Computed values

| Crystal | Symmetry | System | experiment | Functional | Result |
|---|---|---|---|---|---|
| SmCu2In | Fm-3m | (111) surface, ending in Cu over In and, on the other side, ending in Sm over Cu | - | DFT (r2SCAN) | mean specific surface energy 1.28 J/m²; mean direction-averaged surface stress (tensile positive) 3.0 N/m |
| CuZnSe2 | Pmn2_1, no. 31 | - | - | DFT (r2SCAN) | ε2^inter(3 eV) 0.96; ε2^inter(5 eV) 4.9 |
| CoNi5S8 | I-4m2, no. 119 | - | - | DFT-LDA | electronic DOS in a window of about ±0.4 eV centered on the Fermi energy 0.610 states/eV per atom |
| Cu3TaNbO8 | P1, no. 1 | - | - | DFT (r2SCAN) | elastic stiffness constant C11 250 GPa; elastic stiffness constant C12 122 GPa; elastic stiffness constant C13 104 GPa; elastic stiffness constant C22 259 GPa; elastic stiffness constant C23 86.4 GPa; elastic stiffness constant C33 149 GPa |
| orthorhombic LaFeO3 | - | - | density = 6.631 g/cm³ (perovskite, from unit-cell volume) | DFT (r2SCAN) | mass density 6.64 g/cc; energy above the convex hull of competing phases -70 meV atom⁻¹; cohesive energy (E_coh) 6.21 eV per atom |
| Ti2Pd2InSb | I-42d, no. 122 | T/K = 300 | - | DFT (r2SCAN) | cubic anharmonic force as a percentage of the harmonic force at classical thermal displacements 16; 4ph percentage of the scattering rate of heat-carrying modes 5; tunnelling contribution as a percentage of thermal conductivity 2 |
| CaPtPb | Pnma, no. 62 | - | - | DFT (r2SCAN) | NN Pt–Pb separation 2.77 angstrom; NN Ca–Pt separation 3.06 angstrom |
| La3Rh7Au2 | R-3m, no. 166 | - | - | DFT (r2SCAN) | N(EF) 0.61 per eV per atom |
| HfTi2Te6 | P-31c, no. 163 | - | - | PBEsol+DMFT | calculated band-gap energy 0.00 eV |
| C18H20N2O4S2 | P-1, no. 2 | - | - | r²SCAN+rVV10 | pressure derivative of the band gap -136 meV/GPa; calculated change in band gap per unit volumetric strain 1.74 eV; calculated hydrostatic deformation potential of the lowest direct gap (dE/d ln V) 1.19 eV; bulk modulus 12.8 GPa |
| Ba2Rh2Si3Ge3 | C2, no. 5 | - | - | PBEsol+SOC | electronic DOS in a window of about ±0.2 eV centered on the Fermi energy 0.413 states/eV per atom |
| Sn4TeSe3 | Pm, no. 6 | - | - | r²SCAN+rVV10 | elastic stiffness constant C46 0.7 GPa |